First-principles data

Calculations on CaCoMnGe2 in I-4m2 with r2SCAN meta-GGA (remark: doubtful) yield a unit cell volume (10 atoms) of 174.2 Å³ and a volume per atom of 17.42 Å³. Calculations on GaCuNiTi in F-43m, cubic with r2SCAN meta-GGA yield a unit cell volume of 204.5 Å³ and a number of atoms in the cell of 16. Calculations on Y5Si3 in P63/mcm with GGA-PBE yield a unit cell volume (16 atoms) of 394.7 Å³. With r2SCAN meta-GGA, we obtain for Ca2Au3As4 in P4mm a unit cell volume of 192.6 Å³ and a number of formula units Z of 1. With r²SCAN+U, we obtain for β-chromium oxide hydroxide in Pmn2_1, orthorhombic a unit cell volume of 62.56 Å³ and a number of formula units Z of 2. With PET-OMAD-S (machine-learned potential), we obtain for PdPt2LaSi2 in P-3m1, trigonal a unit cell volume (6 atoms) of 106.1 Å³. With r2SCAN meta-GGA, we obtain for NbCuLi2Se2S2 in Cmm2, orthorhombic a unit cell volume (16 atoms) of 420.8 Å³ and a volume per atom of 26.30 Å³. Calculations on Ti15NiLu16O56 in R-3m, rhombohedral with r2SCAN meta-GGA yield a unit cell volume (hexagonal axes, 264 atoms) of 2983 Å³. Calculations on Hg2I2ClF in Cm, monoclinic with HSE06+D3 yield a unit cell volume (Z = 2) of 367.3 Å³. With PET-OMAD-S (machine-learned potential), we obtain for WRu3 in Imm2 a unit cell volume (Z = 2) of 111.4 Å³. With HSE06 hybrid DFT, we obtain for Cu2ScInO4 in P2/m a unit cell volume of 106.2 Å³ and a number of formula units Z of 1. With r2SCAN meta-GGA, we obtain for SnBaLi2Se4 in I-42m, tetragonal a unit cell volume (16 atoms) of 436.8 Å³. Calculations on C13H11CdNO7 in P-1, triclinic with r²SCAN+rVV10 yield a unit cell volume of 612.5 Å³ and a number of atoms in the cell of 66. With r2SCAN meta-GGA, we obtain for Pt2Sc3La in Pmc2_1, orthorhombic a unit cell volume (Z = 2) of 268.9 Å³. Calculations on MgCd5S4Te2 in P3m1, trigonal with r2SCAN meta-GGA yield a unit cell volume of 335.7 Å³, a number of atoms in the cell of 12 and a volume per atom of 27.98 Å³. Calculations on CdSr2H6 in Fm-3m, cubic with DFT-LDA yield a unit cell volume of 428.8 Å³ and a number of formula units Z of 4.